| Crystal | Symmetry | Theory | Cell volume (hexagonal axes, Z = 3) [Å³] | Volume per atom [Å³] |
|---|---|---|---|---|
| GdRbO$_{2}$ | R$\bar{3}$m, no. 166 | r²SCAN | 212.6 | 17.71 |